With HSE06, we obtain for In2Ga3As3Bi2 (R3m) an E<sub>form</sub> of -0.19 eV per atom.